{"formula": "TaV2C2", "sg": "R-3m, rhombohedral", "xc": "r2SCAN meta-GGA", "net magnetic moment [μB per formula unit]": 0.00}
{"formula": "Ni37Os2O40", "sg": "P-1, triclinic", "xc": "r2SCAN+U", "magnetic moment [μB per formula unit]": 4.00}
{"formula": "hexagonal Mn5Si3", "sg": "P63/mcm, hexagonal", "xc": "GGA-PBE", "magnetic moment per formula unit [μB]": 11.17}
{"formula": "Sc4Hf3N8", "sg": "R-3m, rhombohedral", "xc": "r2SCAN meta-GGA", "net moment [μB/formula unit]": 0.00}
{"formula": "RuO3", "sg": "P-1, triclinic", "xc": "r2SCAN+rVV10", "remark": "the magnetic order is undecided", "total spin moment [μB per formula unit]": 0.00}
{"formula": "Os2ReO6", "sg": "P42/mnm, tetragonal", "xc": "GGA-PBEsol", "net moment [μB/formula unit]": 0.00}
{"formula": "hexagonal Sb2Te", "xc": "r2SCAN+D4", "magnetic moment per formula unit [μB]": 0.00}
{"formula": "CeGdPt", "sg": "Pnma, orthorhombic", "xc": "r2SCAN meta-GGA", "net moment [μB/formula unit]": 0.00}
{"formula": "CaB2H8", "sg": "Ccce, orthorhombic", "xc": "r2SCAN meta-GGA", "net magnetic moment [μB/formula unit]": 0.00}
{"formula": "CuGa3O6", "sg": "P21/m, monoclinic", "xc": "r2SCAN meta-GGA", "net magnetic moment [μB/formula unit]": 0.00}
{"formula": "Li3Sr2USe6", "sg": "C2/m, monoclinic", "xc": "r2SCAN+rVV10", "magnetic moment [μB/formula unit]": 0.00}
{"formula": "DyMg3", "sg": "Fm-3m, cubic", "xc": "r2SCAN meta-GGA", "remark": "4f moments left out", "net magnetic moment [μB per formula unit]": 0.00}
{"formula": "ZrI2", "sg": "R-3", "xc": "r2SCAN+rVV10", "magnetic moment [μB per formula unit]": 0.3}
{"formula": "Mn(OH)3·H2O", "sg": "P21, monoclinic", "xc": "r2SCAN+U+rVV10", "total magnetic moment [μB per formula unit]": 4.0}
{"formula": "Na4Ge2Te5", "sg": "P-1, triclinic", "xc": "r2SCAN+rVV10", "total magnetic moment [μB per formula unit]": 0.00}
{"formula": "ScSeI", "sg": "Pmmn", "xc": "r2SCAN+rVV10", "total magnetic moment [μB per formula unit]": 0.00}
{"formula": "Li4TeCl2", "sg": "Fddd, orthorhombic", "xc": "r2SCAN+D4", "magnetic moment [μB/formula unit]": 0.00}
{"formula": "Ba2NiSi", "sg": "Cmcm", "xc": "r2SCAN meta-GGA", "magnetic moment [μB per formula unit]": 0.00}
{"formula": "FeCl3", "sg": "R-3, rhombohedral", "xc": "GGA-PBE", "net magnetic moment [μB per formula unit]": 0.00}
{"formula": "VZr2S3Se3", "sg": "P3m1, trigonal", "xc": "LAK", "remark": "another spin order may be lower", "magnetic moment [μB/formula unit]": 1.01}
{"formula": "Co2NbMoS6", "sg": "C2/m", "xc": "r2SCAN+rVV10", "total spin moment per formula unit [μB]": 0.12}
{"formula": "TiVFeRu", "sg": "P4mm, tetragonal", "xc": "r2SCAN meta-GGA", "total spin moment [μB/formula unit]": 0.79}
{"formula": "Sb2OSe2", "sg": "C2/m", "xc": "r2SCAN+rVV10", "magnetic moment [μB per formula unit]": 0.00}
{"formula": "MoRu2IrO8", "sg": "Pm, monoclinic", "xc": "r2SCAN meta-GGA", "remark": "another spin order may be lower", "net magnetisation per formula unit [μ_B]": 1.07}